## cesium rubidium manganese fluoride (CsRbMnF4) (No. 33)
DFT-r2SCAN results
total spin moment per formula unit: 0.00 μB

## Pd5Sn2 (Ibam)
DFT-r2SCAN results
total magnetic moment: 0.00 μB per formula unit